1. triclinic Sb₂SiTe₅ (P-1, #2): r²SCAN+rVV10 volume of the unit cell (Z = 10) 2610 Å³
2. cubic Nb₂FeMn (Fm-3m, #225): SCAN volume of the unit cell (16 atoms) 231.7 Å³
3. orthorhombic In₄AsSb₃ (Pmm2, #25): optB88-vdW volume of the unit cell (8 atoms) 275.7 Å³, volume per atom 34.47 Å³
4. tetragonal HfZrMo₂Ge₂ (I4mm, #107): DFT-LDA volume of the unit cell 201.0 Å³, number of formula units Z 2
5. α-HgS: r²SCAN+rVV10 volume of the unit cell (Z = 3) 142.9 Å³
6. monoclinic Rb₂MnV₂O₇ (C2/m, #12): r²SCAN+U volume of the unit cell (24 atoms) 397.0 Å³
7. rhombohedral Lu₂Co₁₁Ni₆ (R-3m, #166): r2SCAN meta-GGA volume of the unit cell (hexagonal axes, 57 atoms) 698.2 Å³, volume per atom 12.25 Å³
8. NbV5Ru6 (Cmmm): r2SCAN meta-GGA volume of the unit cell 333.6 Å³, number of atoms in the cell 24